Simulation summary

crystal, space group, method, remark, bulk modulus [GPa], expt.
Bi10Mo3O24, "C2, #5", r2SCAN meta-GGA, -, 62, -
CuIn2PSe2, "I-4m2, #119", DFT (PBEsol), -, 64, -
RhPt2, "P-3m1, #164", DFT (PBEsol), -, 292, -
PbTa4O11, "R32, #155", r2SCAN meta-GGA, -, 183, -
LaPdPt2Al2, "P-3m1, #164", r2SCAN meta-GGA, -, 124, -
PtAlO2, "R-3m, #166", r2SCAN meta-GGA, -, 239, -
wurtzite beryllium selenide, -, r2SCAN meta-GGA, -, 79, BeSe (F-43m): bulk modulus 92.2 GPa
FeCuS, "P4/nmm, #129", DFT (PBEsol), doubtful, 73, -
NdCoC2, "Cc, #9", r2SCAN meta-GGA, -, 170, -
Y6Al2C, "Fm-3m, #225", r2SCAN meta-GGA, -, 61, -
InGa3S2Se4, "P1, #1", DFT (PBEsol), -, 30, -
BaSrSi4, "F-43m, #216", DFT (PBEsol), -, 33, -